DFT (r2SCAN) predicts that the Be (10-11) surface [No. 194] (terminated by Be over Be) has a vertical relaxation of surface beryllium (negative towards the centre of the slab) of -0.04 Å.
DFT (r2SCAN) predicts that the LaMgRh (001) surface [No. 62] (terminated by LaMgRh over Mg) has a vertical relaxation of surface magnesium (negative towards the centre of the slab) of 0.19 Å, a vertical relaxation of surface lanthanum (negative towards the centre of the slab) of -0.04 Å and a vertical relaxation of surface rhodium (negative towards the centre of the slab) of -0.47 Å.
DFT (r2SCAN) predicts that the La₂Ni₂In (100) surface [No. 127] (terminated by La over Ni) has a vertical relaxation of surface lanthanum (negative towards the centre of the slab) of 0.03 Å.
DFT (r2SCAN) predicts that the Y₂RuPt (102) surface [No. 123] (terminated by Y₂RuPt over Y₂RuPt) has a vertical relaxation of surface yttrium (negative towards the centre of the slab) of 0.05 Å, a vertical relaxation of surface platinum (negative towards the centre of the slab) of -0.16 Å and a vertical relaxation of surface ruthenium (negative towards the centre of the slab) of -0.24 Å.
DFT (r2SCAN) gives the CuPdRhS₄ (101) surface [No. 74] (terminated by half a plane of Rh over Cu) a vertical relaxation of surface rhodium (negative towards the centre of the slab) of -0.23 Å.
DFT (r2SCAN) predicts that the Fe₅Si₃ (10-11) surface [No. 193] (terminated by Fe over FeSi) has a vertical relaxation of surface iron (negative towards the centre of the slab) of -0.61 Å.
DFT (r2SCAN) predicts that the Ba₆PdCu (10-10) surface [No. 163] (terminated by half a plane of Ba₄Pd₂ over Ba₄Cu) has a vertical relaxation of surface palladium (negative towards the centre of the slab) of -2.63 Å.
DFT (r2SCAN) predicts that the (100) surface of BaCaAg [P21/c] (ending in Ca over Ag) has a vertical relaxation of surface calcium (negative towards the centre of the slab) of -0.09 Å.
DFT (r2SCAN) predicts that the Ba₂InIrO₆ (111) surface [No. 225] (terminated by half a plane of In over BaO₃) has a vertical relaxation of surface indium (negative towards the centre of the slab) of 0.15 Å.
DFT (r2SCAN) predicts that the (001) surface of TiAuGa2 [P4/mmm] (ending in half a plane of Ga over TiAu) has a vertical relaxation of surface gallium (negative towards the centre of the slab) of -0.24 Å.
DFT (r2SCAN) predicts that the (110) surface of rock-salt YP [Fm-3m] (ending in YP over YP) has a vertical relaxation of surface yttrium (negative towards the centre of the slab) of -0.20 Å and a vertical relaxation of surface phosphorus (negative towards the centre of the slab) of 0.03 Å.
DFT (r2SCAN) predicts that the BaPtAs₂ (110) surface [No. 63] (terminated by Ba over As) has a vertical relaxation of surface barium (negative towards the centre of the slab) of -0.16 Å.